DFT results

UPt2GaSi (space group P4/nmm) by r²SCAN => volume of the unit cell (10 atoms) 181.7 Å³
NbNi4Ir (space group F-43m) by PBE => volume of the unit cell (24 atoms) 295.9 Å³